Calculated properties

r²SCAN+rVV10 shifted to the HSE06 gap predicts that C$_{12}$H$_{11}$NO$_2$S (P$\bar{1}$) has a static refractive index n(0) of 1.87, an optical permittivity ε$_{opt}$ of 3.50, a n(589 nm) of 1.98, a birefringence in the long-wavelength limit of 0.648, a Δn(589 nm) of 0.807 and an Abbe coefficient of 8.8.

PBEsol gives Al$_2$Ga$_3$N$_3$P$_2$ (R3m) a DOS near E$_F$ (about ±0.2 eV) of 0.079 states/eV per atom.

MACE-MPA-0 (machine-learned potential) gives Al$_2$In$_4$P$_3$Sb$_3$ (P3m1) (ε = +1.6% along [11$\bar{2}$0], all other strain components zero) a min. optical phonon freq. at Γ (imag. as negative) of 26.42 1/cm.

r²SCAN predicts that ScLa$_{15}$Si$_{24}$O$_{72}$ (P1) has a formation enthalpy of -3.34 eV per atom.